Simulation summary

O vacancy in Li3BO3 (P21/c) (site 4e at 0.47 0.14 0.4) was studied in HSE, where its E(+/2+) - E_VBM equals 2.92 eV, its E_CBM - E(+/2+) equals 4.35 eV, its E(0/+) - E_VBM equals 3.38 eV, its E_CBM - E(0/+) equals 3.89 eV, its E(-/0) - E_VBM equals 6.67 eV and its E_CBM - E(-/0) equals 0.60 eV.
Sb incorporated on the Te sublattice (Sb_Te) in NiAs-type MgTe (P6₃/mmc) was studied in DD-RSH-CAM (remark: further charges may be stable), where its E(+/3+) - E_VBM equals 0.12 eV, its E_CBM - E(+/3+) equals 1.55 eV, its E(0/+) - E_VBM equals 0.27 eV, its E_CBM - E(0/+) equals 1.40 eV, its E(-/0) - E_VBM equals 0.42 eV and its E_CBM - E(-/0) equals 1.25 eV.
A Zr vacancy (V_Zr) in ZrS₃ (P2₁/m) was studied in r²SCAN+rVV10 with HSE06 band edges (remark: further charges may be stable), where its E(0/+) - E_VBM equals 0.35 eV, its E_CBM - E(0/+) equals 1.63 eV, its E(-/0) - E_VBM equals 0.92 eV, its E_CBM - E(-/0) equals 1.06 eV, its E(2-/-) - E_VBM equals 1.96 eV and its E_CBM - E(2-/-) equals 0.02 eV.
Within r²SCAN with HSE06 band edges, a Te self-interstitial (Teᵢ) in ordered BeTe₀.₅Se₀.₅ (I4̄2d) is found to have an E(+/2+) - E_VBM of 0.41 eV and an E_CBM - E(+/2+) of 2.55 eV.
Within DD-RSH-CAM, Ni incorporated on the C sublattice (Ni_C) in 4H-SiC (2a position with (x, y, z) = (0, 0, 0.19)) is found to have an E(+/2+) - E_VBM of 1.69 eV, an E_CBM - E(+/2+) of 1.67 eV, an E(-/0) - E_VBM of 2.91 eV and an E_CBM - E(-/0) of 0.45 eV.
Al incorporated on the Zn sublattice (Al_Zn) in LiNbO3-type TiZnO₃ (R3c) was studied in HSE (remark: further charges may be stable), where its E(0/+) - E_VBM equals 3.65 eV and its E_CBM - E(0/+) equals 0.92 eV.
C incorporated on the As sublattice (C_As) in CdSiAsP (Cc) was studied in HSE, where its E(-/0) - E_VBM equals 0.02 eV and its E_CBM - E(-/0) equals 1.79 eV.
Within r²SCAN+rVV10 with HSE06 band edges, a Hg-on-Se antisite (Hg_Se) in ordered Mg₀.₂₅Hg₀.₇₅Se (P4̄3m) is found to have an E(+/2+) - E_VBM of 0.75 eV, an E_CBM - E(+/2+) of 0.01 eV, an E(0/+) - E_VBM of 0.76 eV and an E_CBM - E(0/+) of 0.00 eV.